Simulation summary

We ran r2SCAN on Hf9InAl2 (space group P4/mmm, tetragonal) and found that its bandgap calculated with spin–orbit coupling (SOC) is 0.00 eV.
When Na5Mg10In4GaTe20 (space group I-4, tetragonal) is calculated with HSE06, the bandgap calculated with spin–orbit coupling (SOC) is 2.43 eV.
When Mg2Pt4Cu3 (space group C2/m, monoclinic) is calculated with r2SCAN, the bandgap calculated with spin–orbit coupling (SOC) is 0.00 eV.
We ran r2SCAN on Cu5Au7 (space group C2/m, monoclinic) and found that its bandgap calculated with spin–orbit coupling (SOC) is 0.00 eV.
In the lab, YbB6 (Pm-3m) shows a band gap of 0.3 eV (approximate, B 2p to Yb 5d). When YbB6 (space group Pm-3m, cubic) is calculated with r2SCAN, the bandgap calculated with spin–orbit coupling (SOC) is 0.00 eV.
When Cs2Zn2PuTe4 (space group C2/m) is calculated with r2SCAN+rVV10, the bandgap calculated with spin–orbit coupling (SOC) is 0.00 eV.
When Ni8Al2Sb (space group C2/m, monoclinic) is calculated with r2SCAN, the bandgap calculated with spin–orbit coupling (SOC) is 0.00 eV.
When CaInAs (space group P4/nmm, tetragonal) is calculated with HSE06, the bandgap calculated with spin–orbit coupling (SOC) is 0.00 eV.